Computed values

Compound & Symmetry & Theory & m(Mn) [Bohr magnetons] \\
\hline
Mn$_{4}$LaSr$_{3}$O$_{12}$ & P-42m, No. 111 & r2SCAN+U & 2.87 \\